Computed values

With MACE-MPA-0 (machine-learned potential), we obtain for cubic Al3Ni in Pm-3m a unit-cell volume of 55.14 Å³, a number of atoms in the cell of 4 and a volume per atom of 13.78 Å³.
With r2SCAN+rVV10, we obtain for trigonal W3MoTe2Se6 in P3m1 a unit-cell volume of 261.8 Å³, a number of atoms in the cell of 12 and a volume per atom of 21.82 Å³.
With DFT-PBE, we obtain for antifluorite Rb2S in Fm-3m a unit-cell volume (Z = 4) of 480.6 Å³ and a volume per atom of 40.05 Å³.
Calculations on hexagonal NbFe6Sn6 in P6/mmm with SevenNet-0 (machine-learned potential) yield a unit-cell volume of 218.7 Å³ and a number of formula units Z of 1.
With DFT-r2SCAN, we obtain for orthorhombic boric oxide in Cmcm a unit-cell volume (20 atoms) of 199.4 Å³.
Calculations on cubic TaZn7 in Fm-3m with DFT-r2SCAN yield a unit-cell volume (Z = 4) of 473.0 Å³.
With PET-MAD-S 1.6 (machine-learned potential), we obtain for wurtzite aluminium antimonide a unit-cell volume (Z = 2) of 118.2 Å³ and a volume per atom of 29.54 Å³.
Calculations on Nb2Al in I4/mcm with PET-MAD-S 1.6 (machine-learned potential) yield a unit-cell volume of 209.2 Å³ and a number of atoms in the cell of 12.